Calculated properties

Q: What does DFT (r2SCAN) give for cubic PtNi4W (F-43m)?
A: The interband ε2 at 3 eV is 17 and the interband ε2 at 5 eV is 7.7.

Task: estimate the DFT (r2SCAN) result for monoclinic Al3Ag (P2/c).
Answer: interband ε2 at 3 eV 14 and interband ε2 at 5 eV 2.5